GePb4C in Cm
functional: PET-OMAD-S (machine-learned potential)
remark: doubtful: it relaxed to a cell whose proportions differ from the given one's by over 8%
mean atomic volume: 28.2 Å^3/atom

Sn<sub>2</sub>Al<sub>2</sub>Ba<sub>3</sub> (100) surface in Immm, 11.4 Å thick film
functional: BEEF-vdW
remark: doubtful: it includes the strain energy of another functional's geometry
E<sub>surf</sub>: 0.72 J/m^2

Si<sub>2</sub>N<sub>2</sub>O in Cmc2<sub>1</sub>, substitutional carbon impurity at the nitrogen site adjacent to a vacant nitrogen site
functional: HSE06 hybrid DFT
remark: C_N–v_N can rearrange into a lower defect
(+3/+2) level relative to the valence band maximum: 0.39 eV
(+3/+2) level's depth below the conduction band minimum: 6.22 eV
(−1/−2) level relative to the valence band maximum: 4.46 eV
(−1/−2) level's depth below the conduction band minimum: 2.14 eV

La4Pb3 in I-43d
functional: r2SCAN meta-GGA
F<sub>vib</sub> including zero-point energy at 50 K: 13 meV per atom
F<sub>vib</sub> including zero-point energy at 100 K: 4 meV per atom
F<sub>vib</sub> including zero-point energy at 200 K: -31 meV per atom
F<sub>vib</sub> including zero-point energy at 298 K: -77 meV per atom
F<sub>vib</sub> including zero-point energy at 600 K: -265 meV per atom
F<sub>vib</sub> including zero-point energy at 1000 K: -573 meV per atom